{"formula": "MgCdS2", "sg": "P-4m2", "case": "(112) surface, ending in MgCdS2 over MgCdS2, from the bulk band edges", "xc": "HSE", "surface ionization potential (IP) [eV]": 6.9}